First-principles data

Within r2SCAN, Cu3B2P2O9(HPO4)(OH)2 (space group Cc) is found to have a 46 component of the elastic stiffness tensor in Voigt notation of 1.0 GPa.

Y6C2PSe3 (space group No. 12) was studied in r2SCAN, where its 11 component of the elastic stiffness tensor in Voigt notation equals 198 GPa, its 12 component of the elastic stiffness tensor in Voigt notation equals 37.1 GPa, its 13 component of the elastic stiffness tensor in Voigt notation equals 48.7 GPa, its 22 component of the elastic stiffness tensor in Voigt notation equals 184 GPa, its 23 component of the elastic stiffness tensor in Voigt notation equals 67.0 GPa and its 33 component of the elastic stiffness tensor in Voigt notation equals 172 GPa.

C20H18CdN2O10 (space group P-1) was studied in r²SCAN+rVV10, where its 45 component of the elastic stiffness tensor in Voigt notation equals -3.0 GPa, its 46 component of the elastic stiffness tensor in Voigt notation equals -2.3 GPa and its 56 component of the elastic stiffness tensor in Voigt notation equals 1.9 GPa.

Within r2SCAN, Y3InAl (space group Cmcm) is found to have a 11 component of the elastic stiffness tensor in Voigt notation of 101 GPa, a 12 component of the elastic stiffness tensor in Voigt notation of 51.7 GPa, a 13 component of the elastic stiffness tensor in Voigt notation of 15.8 GPa, a 22 component of the elastic stiffness tensor in Voigt notation of 82.7 GPa, a 23 component of the elastic stiffness tensor in Voigt notation of 51.7 GPa and a 33 component of the elastic stiffness tensor in Voigt notation of 101 GPa.

Within r2SCAN, IrPd2Al2 (space group No. 65) (remark: elastically unstable) is found to have a 44 component of the elastic stiffness tensor in Voigt notation of -63.8 GPa, a 55 component of the elastic stiffness tensor in Voigt notation of 87.4 GPa and a 66 component of the elastic stiffness tensor in Voigt notation of 73.7 GPa.

Within r2SCAN, Y2RhAg (space group P4/mmm) is found to have a 11 component of the elastic stiffness tensor in Voigt notation of 131 GPa, a 12 component of the elastic stiffness tensor in Voigt notation of 72.6 GPa, a 13 component of the elastic stiffness tensor in Voigt notation of 67.6 GPa, a 33 component of the elastic stiffness tensor in Voigt notation of 118 GPa, a 44 component of the elastic stiffness tensor in Voigt notation of 28.2 GPa and a 66 component of the elastic stiffness tensor in Voigt notation of 29.4 GPa.

La2In3 (space group No. 127) was studied in r2SCAN, where its 11 component of the elastic stiffness tensor in Voigt notation equals 74.2 GPa, its 12 component of the elastic stiffness tensor in Voigt notation equals 38.4 GPa, its 13 component of the elastic stiffness tensor in Voigt notation equals 40.9 GPa, its 33 component of the elastic stiffness tensor in Voigt notation equals 94.6 GPa, its 44 component of the elastic stiffness tensor in Voigt notation equals 43.3 GPa and its 66 component of the elastic stiffness tensor in Voigt notation equals 17.3 GPa.

Within r2SCAN, SrMgNiH4 (space group No. 198) is found to have a 11 component of the elastic stiffness tensor in Voigt notation of 90.6 GPa, a 12 component of the elastic stiffness tensor in Voigt notation of 32.9 GPa and a 44 component of the elastic stiffness tensor in Voigt notation of 35.7 GPa.

MgPt7Sb2 (space group No. 139) was studied in r2SCAN, where its 11 component of the elastic stiffness tensor in Voigt notation equals 240 GPa, its 12 component of the elastic stiffness tensor in Voigt notation equals 160 GPa, its 13 component of the elastic stiffness tensor in Voigt notation equals 149 GPa, its 33 component of the elastic stiffness tensor in Voigt notation equals 239 GPa, its 44 component of the elastic stiffness tensor in Voigt notation equals 67.8 GPa and its 66 component of the elastic stiffness tensor in Voigt notation equals 109 GPa.

Cu4Au3 (space group No. 71) was studied in r2SCAN, where its 44 component of the elastic stiffness tensor in Voigt notation equals 68.2 GPa, its 55 component of the elastic stiffness tensor in Voigt notation equals 37.8 GPa and its 66 component of the elastic stiffness tensor in Voigt notation equals 66.4 GPa.

Ag2Cr2TiSe6 (space group No. 162) was studied in r2SCAN, where its 11 component of the elastic stiffness tensor in Voigt notation equals 116 GPa, its 12 component of the elastic stiffness tensor in Voigt notation equals 44.5 GPa, its 13 component of the elastic stiffness tensor in Voigt notation equals 45.6 GPa, its 33 component of the elastic stiffness tensor in Voigt notation equals 83.9 GPa, its 44 component of the elastic stiffness tensor in Voigt notation equals 9.6 GPa and its 15 component of the elastic stiffness tensor in Voigt notation equals -3.7 GPa.

Within r2SCAN, CuIn2GeO6 (space group No. 1) is found to have a 45 component of the elastic stiffness tensor in Voigt notation of -2.9 GPa, a 46 component of the elastic stiffness tensor in Voigt notation of 1.5 GPa and a 56 component of the elastic stiffness tensor in Voigt notation of -11.3 GPa.

Zr4ZnAl (space group No. 97) was studied in r2SCAN, where its 11 component of the elastic stiffness tensor in Voigt notation equals 186 GPa, its 12 component of the elastic stiffness tensor in Voigt notation equals 60.9 GPa, its 13 component of the elastic stiffness tensor in Voigt notation equals 73.7 GPa, its 33 component of the elastic stiffness tensor in Voigt notation equals 151 GPa, its 44 component of the elastic stiffness tensor in Voigt notation equals 47.8 GPa and its 66 component of the elastic stiffness tensor in Voigt notation equals 67.6 GPa.

TiGeSe6 (space group C2/m) was studied in r²SCAN+rVV10, where its 11 component of the elastic stiffness tensor in Voigt notation equals 34.4 GPa, its 12 component of the elastic stiffness tensor in Voigt notation equals 13.9 GPa, its 13 component of the elastic stiffness tensor in Voigt notation equals 11.1 GPa, its 22 component of the elastic stiffness tensor in Voigt notation equals 127 GPa, its 23 component of the elastic stiffness tensor in Voigt notation equals 19.1 GPa and its 33 component of the elastic stiffness tensor in Voigt notation equals 55.0 GPa.

Within r2SCAN, Sc2Mg2Ru (space group No. 139) is found to have a 11 component of the elastic stiffness tensor in Voigt notation of 163 GPa, a 12 component of the elastic stiffness tensor in Voigt notation of 24.5 GPa, a 13 component of the elastic stiffness tensor in Voigt notation of 48.7 GPa, a 33 component of the elastic stiffness tensor in Voigt notation of 62.8 GPa, a 44 component of the elastic stiffness tensor in Voigt notation of 55.2 GPa and a 66 component of the elastic stiffness tensor in Voigt notation of 22.1 GPa.

Within r²SCAN+rVV10, C8H6Cl2O2 (space group No. 2) is found to have a 44 component of the elastic stiffness tensor in Voigt notation of 10.8 GPa, a 55 component of the elastic stiffness tensor in Voigt notation of 6.7 GPa, a 66 component of the elastic stiffness tensor in Voigt notation of 4.2 GPa, a 14 component of the elastic stiffness tensor in Voigt notation of -0.3 GPa, a 15 component of the elastic stiffness tensor in Voigt notation of 0.8 GPa and a 16 component of the elastic stiffness tensor in Voigt notation of 0.7 GPa.

Within r2SCAN, Sr2ZrPd3Sb4 (space group No. 115) is found to have a 11 component of the elastic stiffness tensor in Voigt notation of 107 GPa, a 12 component of the elastic stiffness tensor in Voigt notation of 56.3 GPa, a 13 component of the elastic stiffness tensor in Voigt notation of 66.8 GPa, a 33 component of the elastic stiffness tensor in Voigt notation of 116 GPa, a 44 component of the elastic stiffness tensor in Voigt notation of 24.5 GPa and a 66 component of the elastic stiffness tensor in Voigt notation of 25.3 GPa.

tetragonal LiMnO2 was studied in r²SCAN+U, where its 11 component of the elastic stiffness tensor in Voigt notation equals 319 GPa, its 12 component of the elastic stiffness tensor in Voigt notation equals 45.4 GPa, its 13 component of the elastic stiffness tensor in Voigt notation equals 73.1 GPa, its 33 component of the elastic stiffness tensor in Voigt notation equals 111 GPa, its 44 component of the elastic stiffness tensor in Voigt notation equals 75.8 GPa and its 66 component of the elastic stiffness tensor in Voigt notation equals 59.6 GPa.

Within r2SCAN, YCoGe2 (space group Cmcm) is found to have a 44 component of the elastic stiffness tensor in Voigt notation of 55.7 GPa, a 55 component of the elastic stiffness tensor in Voigt notation of 37.4 GPa and a 66 component of the elastic stiffness tensor in Voigt notation of 32.8 GPa.

C13H10BrNO (space group P-1) was studied in r²SCAN+rVV10, where its 45 component of the elastic stiffness tensor in Voigt notation equals -1.1 GPa, its 46 component of the elastic stiffness tensor in Voigt notation equals -0.4 GPa and its 56 component of the elastic stiffness tensor in Voigt notation equals 0.8 GPa.

Within r2SCAN, CaNi6Si4 (space group No. 187) is found to have a 11 component of the elastic stiffness tensor in Voigt notation of 261 GPa, a 12 component of the elastic stiffness tensor in Voigt notation of 131 GPa, a 13 component of the elastic stiffness tensor in Voigt notation of 127 GPa, a 33 component of the elastic stiffness tensor in Voigt notation of 254 GPa and a 44 component of the elastic stiffness tensor in Voigt notation of 84.3 GPa.

W2Ir2PtB5 (space group No. 44) was studied in r2SCAN, where its 44 component of the elastic stiffness tensor in Voigt notation equals 145 GPa, its 55 component of the elastic stiffness tensor in Voigt notation equals 164 GPa and its 66 component of the elastic stiffness tensor in Voigt notation equals 162 GPa.

Within r2SCAN, Ti2Ta2C3 (space group No. 12) is found to have a 11 component of the elastic stiffness tensor in Voigt notation of 401 GPa, a 12 component of the elastic stiffness tensor in Voigt notation of 116 GPa, a 13 component of the elastic stiffness tensor in Voigt notation of 170 GPa, a 22 component of the elastic stiffness tensor in Voigt notation of 454 GPa, a 23 component of the elastic stiffness tensor in Voigt notation of 116 GPa and a 33 component of the elastic stiffness tensor in Voigt notation of 483 GPa.

ilmenite-type MgMnO3 was studied in r²SCAN+U, where its 15 component of the elastic stiffness tensor in Voigt notation equals 2.0 GPa.

Zn(IO3)2 (space group P21) was studied in r2SCAN, where its 46 component of the elastic stiffness tensor in Voigt notation equals 0.6 GPa.

olivine-type LiMgAsO4 was studied in r2SCAN, where its 11 component of the elastic stiffness tensor in Voigt notation equals 158 GPa, its 12 component of the elastic stiffness tensor in Voigt notation equals 51.4 GPa, its 13 component of the elastic stiffness tensor in Voigt notation equals 46.5 GPa, its 22 component of the elastic stiffness tensor in Voigt notation equals 167 GPa, its 23 component of the elastic stiffness tensor in Voigt notation equals 33.8 GPa and its 33 component of the elastic stiffness tensor in Voigt notation equals 208 GPa.

Within r2SCAN, Ba3TiO5 (space group No. 140) is found to have a 11 component of the elastic stiffness tensor in Voigt notation of 115 GPa, a 12 component of the elastic stiffness tensor in Voigt notation of 40.8 GPa, a 13 component of the elastic stiffness tensor in Voigt notation of 60.9 GPa, a 33 component of the elastic stiffness tensor in Voigt notation of 130 GPa, a 44 component of the elastic stiffness tensor in Voigt notation of 48.1 GPa and a 66 component of the elastic stiffness tensor in Voigt notation of 32.6 GPa.

AgBi2Cl8 (space group No. 2) was studied in r²SCAN+rVV10, where its 24 component of the elastic stiffness tensor in Voigt notation equals 2.8 GPa, its 25 component of the elastic stiffness tensor in Voigt notation equals 2.7 GPa, its 26 component of the elastic stiffness tensor in Voigt notation equals -0.9 GPa, its 34 component of the elastic stiffness tensor in Voigt notation equals -1.1 GPa, its 35 component of the elastic stiffness tensor in Voigt notation equals 7.4 GPa and its 36 component of the elastic stiffness tensor in Voigt notation equals 0.5 GPa.

Within r²SCAN+rVV10, ThTe2I2 (space group No. 12) is found to have a 46 component of the elastic stiffness tensor in Voigt notation of -0.4 GPa.

CuHg2InS4 (space group No. 31) was studied in r2SCAN, where its 11 component of the elastic stiffness tensor in Voigt notation equals 89.2 GPa, its 12 component of the elastic stiffness tensor in Voigt notation equals 53.4 GPa, its 13 component of the elastic stiffness tensor in Voigt notation equals 43.4 GPa, its 22 component of the elastic stiffness tensor in Voigt notation equals 93.7 GPa, its 23 component of the elastic stiffness tensor in Voigt notation equals 45.9 GPa and its 33 component of the elastic stiffness tensor in Voigt notation equals 111 GPa.

Within r²SCAN+U, Gd5V2O12 (space group No. 5) is found to have a 46 component of the elastic stiffness tensor in Voigt notation of 8.0 GPa.

thortveitite (Sc2Si2O7) (space group No. 12) was studied in r2SCAN, where its 44 component of the elastic stiffness tensor in Voigt notation equals 102 GPa, its 55 component of the elastic stiffness tensor in Voigt notation equals 92.5 GPa, its 66 component of the elastic stiffness tensor in Voigt notation equals 65.6 GPa, its 15 component of the elastic stiffness tensor in Voigt notation equals -4.7 GPa, its 25 component of the elastic stiffness tensor in Voigt notation equals 32.8 GPa and its 35 component of the elastic stiffness tensor in Voigt notation equals 12.5 GPa.